Computed values

Compound & Symmetry & Case & Method & Remark & Binding energy of one added O atom [eV] \\
\hline
Ruddlesden-Popper Sr3Fe2O6 & I4/mmm & interstitial O & r²SCAN+U & may include the filling of a band & 0.27 \\